DFT results

formula & symmetry & functional & remark & result \\
\hline
VTi2GaO8 & Cmcm & r2SCAN+rVV10 & - & net moment per formula unit 0.00 μB \\
CrZnF7 & Imma & r2SCAN+rVV10 & the magnetic order is undecided & total spin moment 1.00 μB/formula unit \\
K3BP2 & Immm & r2SCAN+rVV10 & - & total spin moment per formula unit 0.00 μB \\
Gd3FeO6 & Cmc21 & PBE+U & - & magnetic moment per formula unit 2.0 μB \\